Simulation summary

| formula | symmetry | theory | dip position in the reflection spectrum [nm] | R at the reflectance dip [%] |
|---|---|---|---|---|
| cubic HfRhIrAl | F-43m | r²SCAN | 460 | 31 |